ZrBeSi (P6_3/mmc, hexagonal) by r2SCAN meta-GGA -> mean atomic volume 14.5 Å3/atom